Calculated properties

compound & symmetry & system & theory & remark & result \\
\hline
Mg2Cd3Se5 & I-4m2 & hole-type charge carriers & HSE06 + SOC & - & peak thermoelectric power factor per relaxation time at 300 K 5.9 ×10¹⁰ W/(m K² s); peak thermoelectric power factor per relaxation time at 600 K 17 ×10¹⁰ W/(m K² s); peak thermoelectric power factor per relaxation time at 900 K 32 ×10¹⁰ W/(m K² s) \\
Cs3Mn3V4O16 & P-1 & - & r2SCAN+U & - & conduction-band density-of-states effective mass 6.9 mₑ; conduction band effective density of states N_c at 300 K 4.5e+20 cm⁻³; energy distance to the next-lowest conduction band with the same spin orientation 0.57 eV; separation between E_c↑ and E_c↓ 1.23 eV; valence-band hole effective mass 10 mₑ; hole density-of-states effective mass 6.0 mₑ \\
Zr5Ir3 & P63/mcm & - & DFT (r2SCAN) & metallic, and in good metals electrons carry most of the heat & electronic thermal conductivity from the Wiedemann–Franz law at 300 K 6.3 W m⁻¹ K⁻¹; B/G 3.32; v_l 4.61 km s⁻¹; S-wave velocity V_S 2.14 km s⁻¹; mean sound speed 2.41 km s⁻¹; Debye temperature T_D 267 K; minimum lattice contribution to the thermal conductivity 0.69 W m⁻¹ K⁻¹ \\
melt-quenched amorphous Zr0.43Ta0.34Hf0.23O2.17 & - & - & r2SCAN+rVV10 & a learned potential made the glass & Cahill–Pohl κ_min at 300 K 0.91 W m⁻¹ K⁻¹; high-temperature k_min from the Cahill model 1.0 W m⁻¹ K⁻¹; longitudinal sound velocity v_l 4.86 km s⁻¹; transverse acoustic velocity 2.54 km s⁻¹ \\